We ran r²SCAN+rVV10 on SiLaKOx glass (Si:La:K = 77:13:10) (remark: a learned potential made the glass) and found that its density is 2.843 g/cm³, its Young's modulus is 57.732 GPa, its mean coordination of the cations is 4.675, its mean bond length is 1.999 Å and its formation energy is -3.058 eV/atom.

When Sn2As5 in C2/m is calculated with r2SCAN, the density is 4.75 g/cm³, the energy above competing phases is 30 meV/atom and the cohesive energy is 3.00 eV/atom.

When ZnAl2SnSb4 in I-42m is calculated with r2SCAN, the density is 4.937 g/cm³, the mean distance to the nearest neighbour is 2.673 Å, the lattice constant a is 6.247 Å, the lattice constant c is 12.50 Å and the mean distance from the Sb site to its 4 nearest neighbours is 2.707 Å.

We ran r2SCAN on glassy Zr–Al–B (63 at.% Zr, 13 at.% Al and 24 at.% B) (remark: a learned potential made the glass) and found that its density is 5.805 g/cm³, its mean coordination is 11.543, its mean bond length is 2.930 Å and its formation energy is -0.255 eV/atom.

When vanadyl phosphate (VO(PO4)) in P4/n is calculated with r²SCAN+rVV10, the density is 3.51 g/cm³ and the cohesive energy is 5.72 eV/atom.

We ran r2SCAN on Sb4Si3O12 in I-43d and found that its density is 4.61 g/cm³, its energy above competing phases is 7 meV/atom and its cohesive energy is 5.23 eV/atom.

We ran r2SCAN on Cu3SrBaO5 in C2/m (C2/m-ordered, unlike-pair fraction 80%) and found that its density is 5.821 g/cm³, its mean distance to the nearest neighbour is 2.060 Å, its lattice constant a is 7.889 Å, its lattice constant b is 7.356 Å, its lattice constant c is 9.943 Å and its β of the conventional cell is 101.5 °.

We ran r2SCAN on Ca4SrO5 in R-3m and found that its density is 3.77 g/cm³, its energy above competing phases is 18 meV/atom and its cohesive energy is 5.59 eV/atom.

We ran r2SCAN on Pd4Pr2P3 in I-4m2 and found that its density is 7.96 g/cm³, its energy above competing phases is -30 meV/atom and its states at Fermi level is 0.17 per eV per atom.

When SnCaSSe in Pmm2 is calculated with PBEsol, the density is 4.545 g/cm³, the mean distance to the nearest neighbour is 2.857 Å, the lattice constant a is 4.108 Å, the lattice constant b is 5.818 Å, the lattice constant c is 4.124 Å and the mean distance from the Ca site to its 6 nearest neighbours is 2.910 Å.

When Zr2Cu2O5 in Immm is calculated with r2SCAN, the density is 5.97 g/cm³, the energy above competing phases is 165 meV/atom and the cohesive energy is 6.21 eV/atom.

We ran r²SCAN+rVV10 on In–Ge–Se glass (13 at.% In, 16 at.% Ge and 71 at.% Se) (remark: a learned potential made the glass) and found that its density is 4.608 g/cm³, its Young's modulus is 19.714 GPa, its mean coordination is 2.793, its mean bond length is 2.487 Å and its formation energy is -0.262 eV/atom.

We ran r²SCAN+rVV10 on LaTeCl in Pnma and found that its density is 5.92 g/cm³, its energy above competing phases is -28 meV/atom and its cohesive energy is 5.05 eV/atom.

We ran r²SCAN+rVV10 on MgCu2Te2 in P-3m1 and found that its density is 6.28 g/cm³, its energy above competing phases is 103 meV/atom and its cohesive energy is 3.37 eV/atom.

We ran r2SCAN on rhombohedral lanthanum aluminate and found that its density is 6.51 g/cm³, its energy above competing phases is -69 meV/atom and its cohesive energy is 6.83 eV/atom. In the lab, it shows a density of 6.51 g/cm³ (rhombohedral perovskite).

When GaAcO3 in R-3c is calculated with r2SCAN, the density is 9.30 g/cm³, the energy above competing phases is -46 meV/atom and the cohesive energy is 5.94 eV/atom.